r2SCAN+rVV10 gives CdIn$_{2}$SiAs$_{4}$ (space group I$\bar{4}$2m, #121) (temperature: 300 K) a frequency below which heat is carried (50%) of 32 cm-1 and a frequency below which heat is carried (90%) of 80 cm-1. r²SCAN predicts that MgMoF$_{6}$ (magnesium molybdenum fluoride) (space group P6$_{3}$/mmc, #194) has a density of states within about 0.4 eV of the Fermi level of 0.294 states/eV per atom, a spin polarisation near the Fermi level of 98.29 % and a largest spin moment on one atom of 1.687 μB. r²SCAN predicts that Sr8Mn3N9 (space group P21/c) has an energy above hull of 4 meV/atom, a cohesive energy of 4.25 eV/atom and a density of 4.54 g/cm³. r2SCAN and PBEsol+U predicts that AgCrSe$_{2}$ (silver chromium diselenide) (space group R3m, #160) has an electronic permittivity of 14.9, an ionic permittivity of 4.05, a refractive index of 3.86, a birefringence of 0.173, a reflectance below the gap of 0.346 and an electronic polarisability of 16.6 Å³ per formula unit. r²SCAN gives SrLaAgSi$_{3}$ (strontium lanthanum silver silicide) (space group Fmmm, #69) a resistivity rise at 300 K of 0.36 % per K, a resistivity at 77 K of 12 μΩ cm, a resistivity of 8nm wire along best of three axes at 300 K of 74 μΩ cm, a current weighted mean free path at 300 K of 3.7 nm, a Drude lifetime at 300 K of 7.7 fs and an electronic thermal conductivity by Wiedemann Franz at 300 K of 9.4 W/(m K). r2SCAN+U gives BiCrTeO$_{6}$ (space group P$\bar{3}$1c, #163) a bulk over shear modulus of 2.12, a longitudinal sound speed of 5.96 km/s, a transverse sound speed of 3.21 km/s, a mean sound speed of 3.58 km/s, a Debye temperature of 455 K and a minimum lattice thermal conductivity of 1.3 W/(m K). r2SCAN+rVV10 gives La$_{2}$MgS$_{4}$ (lanthanum magnesium sulfide) (space group Pnma, #62) a calculated least direct gap of 3.17 eV. r²SCAN predicts that LaCuAu$_{2}$ intermetallic (space group Cmcm, #63) has a lattice constant a of 6.750 Å, a lattice constant b of 11.32 Å, a lattice constant c of 4.518 Å, a density of 11.48 g/cm³, a mean distance to the nearest neighbour of 2.827 Å and a mean distance from Au to its 10 nearest neighbours of 2.974 Å. r2SCAN+U predicts that the (1 0 0) facet of WO$_{3}$ (tungsten trioxide) (space group P2$_{1}$2$_{1}$2$_{1}$, #19) (on: cation) has an adsorption energy of H2O on a metal or metalloid ion of -1.26 eV, an adsorption energy of NH3 on a metal or metalloid ion of -1.66 eV and an adsorption energy of H2O on a metal or metalloid ion less that of NH3 of 0.40 eV. HSE06 predicts that the Cu 2p3/2 core level of 3R-copper aluminum oxide has a binding energy from the valence band top of 929.56 eV. r²SCAN predicts that Ca$_{3}$Pd$_{2}$Ge$_{3}$ (calcium palladium germanide) (space group Cmcm, #63) has a colour CIELAB (L*) of 72, a colour CIELAB (a*) of 2, a colour CIELAB (b*) of -4 and a colour CIELAB (C*) of 5. r²SCAN predicts that La$_{2}$IrAl$_{8}$ intermetallic (space group P4/mmm, #123) has a width of hyperbolic range of 0.00 eV and a mean interband ε2 from 800 to 2500 nm of 27. HSE06 + SOC predicts that Ta$_{3}$SBr$_{7}$ (space group Cm, #8) has a undoped conductivity over relaxation time (best conducting, 900 K) of 0.00077 ×10¹⁸ per Ω m s, a undoped conductivity over relaxation time (second, 900 K) of 0.00047 ×10¹⁸ per Ω m s and a undoped conductivity over relaxation time (third, 900 K) of 0.00029 ×10¹⁸ per Ω m s. r²SCAN gives the (1 0 0) facet of Ge$_{2}$ClF$_{3}$ (space group P2$_{1}$3, #198) (remark: perhaps lowered by a distortion) a surface energy of 0.12 J/m2. r²SCAN gives CdZn$_{5}$S$_{6}$ (cadmium zinc sulfide) (space group P$\bar{4}$m2, #115) a lowest optical phonon at the zone centre (negative if imaginary) of 47.35 cm⁻¹, a mean lattice thermal conductivity at 300 K of 13.91 W/(m K), a lattice thermal conductivity across the c axis at 300 K of 15.71 W/(m K), a lattice thermal conductivity along the c axis at 300 K of 10.32 W/(m K) and a mean lattice thermal conductivity at 300 K with a single isotope of each element of 14.78 W/(m K). r2SCAN+rVV10 shifted to the HSE06 gap predicts that Ag$_{2}$PbPuBr$_{8}$ (silver lead plutonium bromide) (space group P$\bar{1}$, #2) has a refractive index at long wavelengths of 2.31, an electronic permittivity of 5.35, a refractive index at 589 nm of 2.15, a birefringence at long wavelengths of 0.378, a birefringence at 589 nm of 0.190 and an onset of direct absorption at 1 per μm of 0.95 eV. r²SCAN predicts that VNiRhIr (space group Pmmm) has a colour CIELAB (L*) of 87, a colour CIELAB (a*) of 0.00, a colour CIELAB (b*) of 2 and a colour CIELAB (C*) of 2. r²SCAN gives Zr$_{4}$Ru$_{3}$Cu intermetallic (space group Pmmm, #47) a wavelength (dip in reflectance) of 450 nm and a reflectance (dip in reflectance) of 46 %. r2SCAN+rVV10 predicts that the (1 0 0) facet of ZnGeSb$_{2}$ (space group Pna2$_{1}$, #33) has a surface energy of 0.62 J/m2. HSE06 predicts that RbHgIrF$_{6}$ (rubidium mercury iridium fluoride) (space group P312, #149) has a calculated band gap of 2.20 eV. LDA gives tetragonal LaOCl (space group P4/nmm) a lattice constant a of 4.034 Å and a lattice constant c of 6.759 Å. In experiments on it, a = 4.12, c = 6.882 Å (298 K, X-ray powder diffraction). HSE06 predicts that the La$_\text{Hf}$-Ga$_\text{Hf}$ associate in ordered Hf$_{0.5}$Zr$_{0.5}$O$_{2}$ (space group Pc, #7) (chemically ordered alloy) has a net spin moment (charge -2) of 0 μB. r2SCAN+rVV10 gives the TiSi(210) (FeB type)/Ga(010) interface a work of separation of 2.09 J/m², a work of adhesion (at most twice the metal's surface energy) of 2.09 J/m², a contact angle of 55 degrees and a spacing of 1.87 Å. r2SCAN+rVV10 predicts that TlPbPS4 (space group Pnma) (remark: has imaginary modes; without LO-TO splitting) has a top optical phonon of 558 cm-1.